- Nb₅Si (Cmmm), on the lattice of Nb5Ga: r2SCAN (remark: without LO-TO splitting) highest phonon wavenumber at q = 0 (without LO–TO splitting) 276 cm-1
- PtNiO₃ (P2₁/c): r2SCAN+U elastic shear modulus 97 GPa, Young's modulus 253 GPa
- AuPtPdLa₂ (P2₁/m): r2SCAN small-sphere absorption in water over the 400–700 nm range 17 μm²/μm³, small-sphere absorption in water over the 700–1350 nm range 7.0 μm²/μm³
- Rh₅NpCaP₂ (P4/mmm): r2SCAN DOS at the Fermi level 0.41 per eV per atom
- HgTlAsS₃ (Cmce), at 300 K: r2SCAN+rVV10 size of cubic forces relative to harmonic forces in per cent for classical thermal motion 20, percent of heat-carrying phonon scattering due to four-phonon processes 28, coherences' conductivity κC as a percentage of total lattice thermal conductivity 26
- ThNAt (P4/nmm), 2D slab, 2 layers: r2SCAN+rVV10 reciprocal of the direction-averaged inverse hole effective mass 0.377 m₀
- MnNa₂RbI₆ (P1): r2SCAN+U+rVV10 DOS at the Fermi level 0.052 per eV per atom
- ZrTiHf₂O₈ (I4̄), neutral Hf_Zr center, 48-atom cell, from the pure elements: r2SCAN (remark: doubtful) energy of formation -0.1 eV
- IrRbF₆ (P1̄): r2SCAN shifted to the HSE06 gap refractive index at 589 nm for light polarized along a 0.59, refractive index at 45° from [001] at a wavelength of 589 nm 1.58, refractive index at 589 nm in a direction 37° from the b axis 1.68
- TlNaCs₂I₄ (P2/m): r2SCAN+rVV10 VBM-referenced center of mass of the occupied I 5p partial DOS -1.16 eV
- SrBaSiO₄ (Pnma), (121) slab: r2SCAN surface formation energy 0.9 J/m^2
- ZnMgAsI (P3̄m1), temperature: 900, bands: hse06, carriers: electrons, doping: 19: strained cells' levels (r2SCAN, without spin-orbit coupling) deformation potential Ξ of the conduction band 3.1 eV
- stannite-type CdCu₂SiTe₄: r2SCANh mean atomic volume 28 Å³/atom
- RhYLa (P2₁/c): r2SCAN (remark: metallic, and in good metals electrons carry most of the heat) bulk/shear modulus ratio 3.13, longitudinal sound velocity 3.62 km s⁻¹, vt 1.71 km s⁻¹, average elastic wave velocity vm 1.93 km s⁻¹, θD 184 K, κL,min 0.40 W/(m K)
- cubic diamond (C), Wᵢ center: r2SCAN with HSE06 band edges 0–0 transition energy for hole capture starting from charge state -1 3.82 eV, reorganization energy for hole capture by the q = -1 defect 0.15 eV, average vibrational quantum for hole capture by a center of charge -1 110 meV, lower bound on the Huang–Rhys factor S for hole capture in charge state -1 1.3, classical barrier for nonradiative hole capture in charge state -1 22.74 eV, PL band maximum ħω_max for radiative capture of a VBM hole in charge state -1 3.67 eV
- TiNi9Si2 (P4/mmm): r2SCAN elastic constant C11 323 GPa, elastic constant C12 183 GPa, elastic constant C13 186 GPa, elastic constant C33 319 GPa, elastic constant C44 149 GPa, elastic constant C66 141 GPa